We ran r2SCAN with HSE06 band edges on a chlorine atom occupying an oxygen lattice site (Cl$_\text{O}$) in gallium(III) iodate (P6$_3$, hexagonal) (Wyckoff position 6c at (0.05, 0.22, 0.89)) and found that its zero-phonon line (ZPL) for hole capture at q = 0 is 2.86 eV, its relaxation energy for hole capture in charge state 0 is 1.45 eV, its avg. phonon energy (h⁺ capture at q = 0) is 35 meV, its HR factor S, lower limit (h⁺ capture, charge state 0) is 40.9, its classical barrier height E$_b$ for nonradiative h⁺ capture at q = 0 is 0.34 eV and its E$_{em}$ (radiative h⁺ capture, initial charge 0) is 1.41 eV.

We ran r2SCAN+U on CsF$_6$InNi (Imma, orthorhombic) and found that its energy offset ΔE to the next same-spin valence band is 0.06 eV.

When GaGeTe(0001) with a Sb$_2$Te$_2$Se(0001) overlayer is calculated with r2SCAN+rVV10, the work of separation per unit area is 0.28 J m⁻², the smallest cross-interface atomic separation is 4.15 angstrom and the interface dipole potential step ΔV is 0.05 eV.

When Pa3SiN6 (Cmc21) is calculated with DFT-r2SCAN, the net magnetization is 0.086 T.

We ran r2SCAN with spin–orbit coupling on holes in the valence band of CdCu$_2$In$_2$Se$_5$ (Cm, monoclinic) (remark: The undoped crystal's own electrons and holes change the coefficient by 10 μV/K or more up to 10¹⁹ per cm³ at 300 K, up to 10²⁰ at 600 K and up to 10²⁰ at 900 K, and the second set's often at heavier doping and lower temperature too. Those values, of which some even have their sign reversed, hang on the gap, and on giving electrons and holes the same relaxation time. r2SCAN can close a real gap. HSE06 gives these bands a gap of 0.58 eV) and found that its thermoelectric power (TEP) at 900 K with doping of 1e+18 per cubic centimetre is -54 μV/K, its thermoelectric power (TEP) at 900 K with doping of 1e+19 per cubic centimetre is -32 μV/K, its thermoelectric power (TEP) at 900 K with doping of 1e+20 per cubic centimetre is 132 μV/K and its thermoelectric power (TEP) at 900 K with doping of 1e+21 per cubic centimetre is 116 μV/K.

We ran DFT-HSE06 on BGaMgO$_4$ (Pnma, orthorhombic) and found that its electronic dielectric constant is 3.07, its RI is 1.75, its double refraction is 0.040, its reflectivity below the band gap is 0.075 and its electronic polarizability volume is 6.40 Å³ per formula unit.

When n-type carriers in Al$_{14}$Mg$_3$O$_{24}$ (Cm, monoclinic) is calculated with HSE06 with spin–orbit coupling, the thermoelectric power (TEP) at 300 K with doping of 1e+18 per cubic centimetre is -373 μV/K, the thermoelectric power (TEP) at 300 K with doping of 1e+19 per cubic centimetre is -186 μV/K and the thermoelectric power (TEP) at 300 K with doping of 1e+20 per cubic centimetre is -55 μV/K.

When AlMn$_2$Si$_2$ (P$\bar{3}$m1, trigonal) is calculated with r2SCAN+SOC (remark: not the ground state), the average DOS within approximately ±0.2 eV of the Fermi level is 0.367 states/eV per atom, the largest atomic spin magnetic moment is 2.377 μ_B and the maximum absolute local orbital moment is 0.021 μ_B.

When Ag2Mn2AlS6 (C2/m) is calculated with DFT-r2SCAN, the aluminum electric field gradient (V$_{zz}$) is 0.17 ×10²¹ V/m², the EFG asymmetry (Al) is 0.32, the magnitude of the Al quadrupole coupling constant is 0.605 MHz and the frequency of the uppermost Al NQR line is 0.178 MHz.

When amorphous Ge43Se40Te17 is calculated with r2SCAN+rVV10 (remark: a learned potential made the glass; this method failed its lab check; its conductivities tend to be low), the thermal conductivity (Allen-Feldman, 600 K) is 0.164 W/(m K).

When Cu$_3$Au(111)/layered boron nitride-type BN(0001) is calculated with r2SCAN+rVV10, the interfacial distance is 3.37 angstrom.

We ran DFT-r2SCAN on yttrium dioxymonocyanamide (P6$_3$/mmc, hexagonal) and found that its Frohlich constant for electrons is 2.27, its binding energy of the electron polaron is 156 meV, its conduction-band polaron mass is 1.3 m0 and its average LO phonon energy is 66 meV.